DFT results

When Mg3As2 (cubic, Ia-3) is measured, the formation enthalpy is -421 kJ/mol. DFT (r2SCAN) predicts that tetragonal Mg₃As₂ (P4₂/nmc) has a ΔHf of -0.78 eV/atom.
r²SCAN + SOC gives orthorhombic HfCoAs (Pnma) (remark: The undoped crystal's own electrons and holes change the coefficient by 10 μV/K or more up to 10²¹ per cm³ at 300 K, up to 10²¹ at 600 K and up to 10²¹ at 900 K, and the second set's often at heavier doping and lower temperature too. Those values, of which some even have their sign reversed, hang on the overlap, and on giving electrons and holes the same relaxation time. r2SCAN can close a real gap. HSE06 gives these bands no gap) a ratio of electrical conductivity to relaxation time at 300 K without doping of 12 ×10¹⁸ per Ω m s, a ratio of electrical conductivity to relaxation time at 600 K without doping of 19 ×10¹⁸ per Ω m s and a ratio of electrical conductivity to relaxation time at 900 K without doping of 26 ×10¹⁸ per Ω m s.
DFT (PBEsol) predicts that Sc6MnZnN2 (R32) has a total magnetic moment per atom of 0.36 μ_B/atom.
r²SCAN with HSE06 band edges gives Zn on S's site in Y2ZnS4 (Pnma) (site 8d at 0.17 0.52 0.25) (remark: further charges may be stable) a trap level Et − Ev (+4/+2) of 1.22 eV, a trap depth Ec − Et (+4/+2) of 2.17 eV, a trap level Et − Ev (+2/0) of 2.45 eV, a trap depth Ec − Et (+2/0) of 0.93 eV, a trap level Et − Ev (0/-1) of 3.08 eV and a trap depth Ec − Et (0/-1) of 0.31 eV.
r²SCAN with HSE06 band edges predicts that crystalline V₃Ta deposited on Al₂O₃, with 7 interfacial O atoms per nm² (remark: a learned potential made the glass; doubtful) has a hole barrier height of 4.146 eV.
DFT (r2SCAN) gives monoclinic Sr₂GdTaO₆ (C2/m) a computed Eg (direct) of 3.97 eV and a computed band gap with SOC of 3.91 eV.
DFT (r2SCAN) gives orthorhombic Sc₂Pt₂Si₃ (Cmcm) a N(EF) with SOC of 0.37 per eV per atom and a cohesive energy including spin-orbit coupling of 5.61 eV/atom.
r²SCAN+rVV10 gives orthorhombic La₂Se₃ (Pnma) (calculated at 600 K) a phononic part of the thermal conductivity of 1.3 W/(m K), a κL (isotopically pure) of 1.3 W/(m K), a κ_lat (grain size 100 nm) of 1.1 W/(m K), a lattice heat diffusivity of 0.88 mm²/s, a volumetric heat capacity at constant volume of 1.47 MJ/(m³ K) and a heat-capacity-weighted anharmonic linewidth-to-frequency ratio in percent of 2.6.
DFT (r2SCAN) gives painite (CaAl₉ZrO₁₅(BO₃)) a 298 K rms displacement ⟨u_c²⟩^(1/2) of boron atoms of 0.071 angstrom, a B RMS displacement ⊥ c at 298 K of 0.055 angstrom, a 298 K rms displacement ⟨u_c²⟩^(1/2) of oxygen atoms of 0.062 angstrom and an O RMS displacement ⊥ c at 298 K of 0.063 angstrom.
hybrid DFT (HSE06) gives Ag2MgSiS4 (I-4) a computed E_gap of 2.93 eV.
r²SCAN+rVV10 gives the monoclinic C₂H₈Cl₂CuN₄ (001) surface (C2/c) (terminated by H (out of H₃N) over a half layer of H, a half layer of C₂H₄, a half layer of H, CN, Cl, H₂N (out of H₃N) and HN) a H surface-atom displacement along the outward normal, referenced to the slab center of -0.08 angstrom.
DFT (r2SCAN) predicts that Pu2C3-type Gd₂C₃ has an incompressibility of 117 GPa.
DFT (r2SCAN) gives tetragonal LaAuZnAl₂ (I-4m2) an average volume per atom of 20.6 Å^3/atom.
r²SCAN+rVV10 gives monoclinic C₆H₇BrO₄ (P2₁) a CBM effective mass of 12.00 m_0.
r²SCAN with hybrid band edges gives Nb₀.₉Hf₀.₁O₂.₄₅ in contact with 4H-SiC (remark: a learned potential made the glass; this method failed a lab check: barrier for electrons) an electron barrier height of -0.359 eV.
DFT (r2SCAN) predicts that tetragonal HfIrFeB₂ (I-4m2) has a ΔHf of -0.54 eV/atom.
r²SCAN+rVV10 predicts that rhombohedral Zr₅As₂Te₄ (R-3m) has an electric field gradient (EFG) Vzz at arsenic nuclei of 0.48 ×10²¹ V/m², a η of the EFG at As of 0.00, an absolute value of eQV_zz/h at the arsenic nucleus of 3.57 MHz and an As NQR frequency ν_NQR (highest line) of 1.79 MHz.
DFT (r2SCAN) predicts that tetragonal ScRu₂Sn (P4/mmm) has an orbital-resolved DOS at EF for Sc 3d (eV⁻¹ per Sc atom) of 0.23, an orbital-resolved DOS at EF for Ru 4d (eV⁻¹ per Ru atom) of 0.55, an orbital-resolved DOS at EF for Sn 5s (eV⁻¹ per Sn atom) of 0.017 and an orbital-resolved DOS at EF for Sn 5p (eV⁻¹ per Sn atom) of 0.16.
r²SCAN+rVV10 predicts that orthorhombic CsNa₂AlSb₂ (Ibam) has a ΔHf of -0.50 eV/atom.
DFT (r2SCAN) predicts that orthorhombic BaAsF₅ (Pbcm) has a percent a-axis strain at 1% volumetric strain of 0.34, a percentage b-axis strain at 1% volumetric strain of 0.45 and a linear strain along c (%) per 1% increase in volume of 0.21.
hybrid DFT (HSE06) predicts that tetragonal LaPd₂Al₂ (P4/nmm) (+1.5% (001) biaxial strain) (remark: doubtful) has a DOS near EF (about ±0.2 eV) of 0.471 states/eV per atom.
DFT (r2SCAN) gives Ba2AgSn (Fm-3m) a N(EF) with SOC of 0.91 per eV per atom.
DFT-LDA gives orthorhombic Li₃PSe₄ (Pmn2₁) (-1.6% (010) biaxial strain) a computed direct gap Eg,dir of 1.830 eV.
r²SCAN+rVV10 predicts that orthorhombic Ba₂MgZrSe₅ (Cmc2₁) (calculated at 300 K) has a third-order force as a percentage of the second-order force for classical thermal displacements of 21, a percentage contribution of four-phonon processes to the scattering of heat-carrying phonons of 9 and a percent of lattice heat conduction due to interband phonon tunneling of 19.